Calculations on electron transport in ZrSiSe (P4/nmm) with r²SCAN + spin-orbit coupling (remark: The undoped crystal's own electrons and holes change the coefficient by 10 μV/K or more up to 10²⁰ per cm³ at 300 K, up to 10²¹ at 600 K and up to 10²¹ at 900 K, and the second set's often at heavier doping and lower temperature too. Those values, of which some even have their sign reversed, hang on the overlap, and on giving electrons and holes the same relaxation time. r2SCAN can close a real gap. HSE06 gives these bands no gap) yield a S at carrier concentration 1e+18 cm⁻³ and T = 600 K of 12 uV/K, a S at carrier concentration 1e+19 cm⁻³ and T = 600 K of 10 uV/K and a S at carrier concentration 1e+21 cm⁻³ and T = 600 K of -60 uV/K.